Computed values

| crystal | symmetry | functional | remark | result |
|---|---|---|---|---|
| NiIr7Ge4 | C2/m | optPBE-vdW | - | cell volume 352.0 Å³; number of atoms in the cell 24 |
| cubic disilver oxide | - | PET-OMAD-S (machine-learned potential) | - | cell volume (6 atoms) 104.5 Å³ |
| SnY6As2S3 | C2/m | DFT-r2SCAN | - | cell volume 573.8 Å³; number of formula units Z 2 |
| La2RhIrP2O2 | P-4m2 | DFT-r2SCAN | - | cell volume 139.2 Å³; number of atoms in the cell 8 |
| CdMg6O7 | Immm | PET-OMAD-S (machine-learned potential) | - | cell volume 279.4 Å³; number of atoms in the cell 28 |
| body-centered tetragonal indium metal | - | DFT-PBEsol | - | cell volume 50.55 Å³; number of atoms in the cell 2 |
| RuTiSi | Pnma | MACE-MPA-0 (machine-learned potential) | doubtful: it relaxed to a cell whose proportions differ from the given one's by over 8% | cell volume 175.2 Å³; number of atoms in the cell 12 |
| ordered GeSSe0.5Te0.5 | P3m1 | rVV10 | - | cell volume (6 atoms) 140.2 Å³ |
| CrZnRb4Se4 | Cmme | DFT-PBE | - | cell volume 1346 Å³; number of atoms in the cell 40 |
| RbYO2 | R-3m | DFT (LDA) | - | cell volume (hexagonal axes) 193.1 Å³; number of formula units Z 3 |
| Ag4Li | I4/mmm | DFT-r2SCAN | - | cell volume 167.4 Å³; number of atoms in the cell 10 |
| AuPTe2 | Pm | rev-vdW-DF2 | - | cell volume 111.4 Å³; number of atoms in the cell 4 |